Q: What does HSE06+D3(BJ)-ATM give for a 2D form of GaTeCl (#58) (3 ML)?
A: The calculated band gap Eg is 3.1 eV.

Task: estimate the hybrid DFT (HSE06) result for Li2HPO4 (dilithium phosphate) (#4).
Answer: calculated band gap Eg 7.3 eV